{"formula": "rock salt HfC", "xc": "HISS+SOC", "DOS within ~0.2 eV of E_F [states/eV per atom]": 0.091}
{"formula": "BaZnCdGa2", "sg": "#44", "xc": "HSE12s", "DOS within ~0.2 eV of E_F [states/eV per atom]": 0.375}